Calculated properties

When GaAlSc$_{2}$O$_{6}$ (R3) is calculated with MACE-MPA-0 (machine-learned potential), the unit cell volume (hexagonal axes) is 319.6 Å³, the number of formula units Z is 3 and the volume per atom is 10.65 Å³.
We ran GGA-PBEsol on ordered In$_{0.5}$Al$_{0.5}$N (Cm) and found that its unit cell volume is 306.5 Å³ and its number of atoms in the cell is 24.
When Al3B2NAs4 (R3m) is calculated with GGA-PBEsol, the unit cell volume (hexagonal axes, Z = 3) is 487.6 Å³.
We ran PET-OMAD-S (machine-learned potential) on V$_{6}$C$_{3}$N$_{2}$ (C2/m) and found that its unit cell volume (22 atoms) is 204.9 Å³.
When Ir$_{2}$CuO$_{6}$ (Cmmm) is calculated with r²SCAN, the unit cell volume is 373.7 Å³, the number of atoms in the cell is 36 and the volume per atom is 10.38 Å³.
When Nb2Te3 (P21/m) is calculated with r²SCAN, the unit cell volume is 252.7 Å³ and the number of atoms in the cell is 10.
When ReMoS$_{4}$ (Cm) is calculated with rVV10, the unit cell volume (24 atoms) is 443.1 Å³ and the volume per atom is 18.46 Å³.
When PtSi (I4/mcm) is calculated with SevenNet-l3i5 (machine-learned potential), the unit cell volume is 323.1 Å³, the number of atoms in the cell is 16 and the volume per atom is 20.20 Å³.
We ran r²SCAN+rVV10 on Na3ZnIn3Cl8 (R-3m) and found that its unit cell volume (hexagonal axes, 45 atoms) is 1197 Å³.
When WTi$_{15}$Zn$_{16}$O$_{48}$ (R3) is calculated with r²SCANh, the unit cell volume (hexagonal axes) is 2467 Å³, the number of atoms in the cell is 240 and the volume per atom is 10.28 Å³.
We ran r²SCAN+rVV10 on IrPSe (P2$_{1}$3) and found that its unit cell volume (12 atoms) is 196.6 Å³.
We ran r²SCAN+rVV10 on VZrTiTe$_{6}$ (Cm) and found that its unit cell volume (Z = 2) is 506.2 Å³.